First-principles data

| Crystal | Symmetry | Case | Method | Remark | Result |
|---|---|---|---|---|---|
| BaMg5Bi4 | P-3m1 | - | r2SCAN+rVV10 | - | average on-site force constant of Ba 59 N/m; average on-site force constant of Mg 54 N/m; average on-site force constant of Bi 80 N/m |
| cubic BaS (100) deposited on hexagonal PrBr3 (11-20) | - | - | r2SCAN+rVV10 with HSE06 band edges | 4f levels left out | VBM of BaS relative to PrBr3 2.74 eV; CBM of BaS relative to PrBr3 1.50 eV |
| Ir4PtAl5 | P4/mmm | (100) surface, ending in 3 Al (out of 5 Al) over Ir4Pt and, on the other side, ending in 2 Al (out of 5 Al) over Ir4Pt | r²SCAN | - | mean E_surf 2.57 J/m^2; mean tensile surface stress averaged over in-plane directions 3.5 N/m |
| SiO2 (100) [P4_12_12]/cubic HfO2 (110) interface | - | - | r2SCAN+rVV10 | - | d_min (film–substrate) 1.62 Å |
| Rb2Sm2PaTe6 | C2/m | - | r2SCAN+rVV10 | - | occupation n_4p per Rb atom 6.0; centre of gravity of the occupied Rb 4p states with respect to the top of the valence band -11.87 eV; occupation n_5d per Sm atom 1.9; occupation n_6d per Pa atom 2.5; occupation n_5f per Pa atom 1.8; centre of gravity of the occupied Pa 5f states with respect to the top of the valence band -0.71 eV |
| AuCuIn | P-6m2 | - | r2SCAN+rVV10 | doubtful: it includes the strain energy of another functional's geometry | E_f -0.02 eV atom⁻¹ |
| KC6O3NH2Cl2 | P-1 | holes | r2SCAN + SOC | - | Seebeck coefficient S at T = 900 K and doping concentration 1e+18 cm⁻³ 720 uV/K; Seebeck coefficient S at T = 900 K and doping concentration 1e+19 cm⁻³ 523 uV/K; Seebeck coefficient S at T = 900 K and doping concentration 1e+20 cm⁻³ 325 uV/K; Seebeck coefficient S at T = 900 K and doping concentration 1e+21 cm⁻³ 125 uV/K |
| Cs2K2AgAuSb2 | P-1 | - | r2SCAN+D3(BJ)-ATM | doubtful | mean high-frequency relative permittivity 6.451; static refractive index n(0) averaged over directions 2.540 |
| double perovskite Ca2LuNbO6 | - | at 600 kelvin | r²SCAN | - | third-order anharmonic force in classically sampled thermal configurations as a percent of the harmonic force 22; percentage contribution of four-phonon processes to the scattering of heat-carrying phonons 22; coherence contribution to lattice thermal conductivity in percent 40 |
| Al2SSe2 | Cm | - | r²SCAN | - | computed energy gap 1.82 eV |
| Ba2InGa3Ge4 | P-4m2 | - | HSE | - | N(E) within ~0.4 eV of EF 0.267 states/eV per atom |
| Ga2GeSe | I-42d | - | r2SCAN with HSE06 band edges | - | p-type doping limit above the VBM 0.14 eV; n-type pinning energy below the conduction band minimum 0.13 eV |
| Zr2As2TeS | Imm2 | - | r²SCAN | - | plasma frequency 0.72 eV; rms electron group velocity at EF 2.61 ×10⁵ m/s; ρλ 295 ×10⁻¹⁶ Ω m²; minimum plasma frequency 0.46 eV; highest plasma frequency ωp in any direction 1.03 eV; ρ0λ along the best axis 162 ×10⁻¹⁶ Ω m² |
| La2NiPtO6 | P21/c | - | r2SCAN+U | - | single-crystal elastic constant C11 250 GPa; single-crystal elastic constant C12 150 GPa; single-crystal elastic constant C13 133 GPa; single-crystal elastic constant C22 201 GPa; single-crystal elastic constant C23 117 GPa; single-crystal elastic constant C33 284 GPa |
| CaCdSn | P-62m | - | r2SCAN + SOC | The undoped crystal's own electrons and holes change the coefficient by 10 μV/K or more up to 10²⁰ per cm³ at 300 K, up to 10²⁰ at 600 K and up to 10²⁰ at 900 K, and the second set's often at heavier doping and lower temperature too. Those values, of which some even have their sign reversed, hang on the overlap, and on giving electrons and holes the same relaxation time. r2SCAN can close a real gap. HSE06 gives these bands no gap | undoped electrical conductivity over relaxation time at 300 K 33 ×10¹⁸ per Ω m s; undoped electrical conductivity over relaxation time at 600 K 37 ×10¹⁸ per Ω m s; undoped electrical conductivity over relaxation time at 900 K 42 ×10¹⁸ per Ω m s |
| Hf8Bi | I4/mmm | - | r²SCAN | - | Hf 5d PDOS at EF (states/eV/Hf atom) 0.75; Bi 6s PDOS at EF (states/eV/Bi atom) 0.038; Bi 6p PDOS at EF (states/eV/Bi atom) 0.26 |
| W3MoTe8 | P-6m2 | valence-band holes | r2SCAN + SOC | The undoped crystal's own electrons and holes change the coefficient by 10 μV/K or more up to 10¹⁸ per cm³ at 600 K and up to 10¹⁹ at 900 K, and the second set's often at heavier doping and lower temperature too. Those values hang on the gap, and on giving electrons and holes the same relaxation time. r2SCAN usually makes a gap too narrow | Seebeck coefficient S at T = 600 K and doping concentration 1e+18 cm⁻³ 544 uV/K; Seebeck coefficient S at T = 600 K and doping concentration 1e+19 cm⁻³ 366 uV/K; Seebeck coefficient S at T = 600 K and doping concentration 1e+20 cm⁻³ 182 uV/K; Seebeck coefficient S at T = 600 K and doping concentration 1e+21 cm⁻³ 69 uV/K |
| La3InSn4 | Fmm2 | - | r²SCAN | - | plasma frequency 1.70 eV; rms electron group velocity at EF 4.15 ×10⁵ m/s; ρλ 74.9 ×10⁻¹⁶ Ω m²; minimum plasma frequency 1.40 eV; highest plasma frequency ωp in any direction 1.93 eV; ρ0λ along the best axis 62.6 ×10⁻¹⁶ Ω m² |
| Li4Ca2MgSi2N6 | C2/m | Na dopant on a Ca site, under the most favorable growth conditions for the defect | r2SCAN with HSE06 band edges | further charges may be stable | energy of defect formation with the Fermi level at the gap centre 0.17 eV |
| Sr2P7Cl | C2/c | - | r2SCAN+rVV10 shifted to the HSE06 gap | - | computed offset of the absorption onset above the band gap 0.05 eV; direct absorption onset at α = 10 μm⁻¹ 2.93 eV; direct-transition absorption coefficient α(589 nm) 0.00 per μm; limiting efficiency of a 0.5-micrometre-thick solar cell based on the direct absorption spectrum 8.8 % |
| CsBaFe3F12 | C2/c | - | r2SCAN+U | - | unsigned quadrupole coupling constant (QCC) of Ba 56.8 MHz; highest NQR transition frequency for Ba 28.5 MHz |
| CaTiGeO5 | C2/c | - | r2SCAN shifted to the HSE06 gap | - | index of refraction for 589 nm light polarized perpendicular to the bc-plane 1.97; refractive index along the b axis at 589 nm 1.98; refractive index at 589 nm for light polarized along c 2.15 |
| Ca3Pd7Si4 | C2/m | - | r²SCAN | - | total magnetic moment per atom 0.00 Bohr magnetons per atom |
| tetragonal MgF2 (100) deposited on c-BN (110) | - | - | r2SCAN+rVV10 with HSE06 band edges | - | VBM of MgF2 relative to BN -5.41 eV; CBM of MgF2 relative to BN -1.57 eV |